Simulation summary

Crystal, Theory, Work function [eV]
half-Heusler PtSbY(100), r²SCAN, 3.7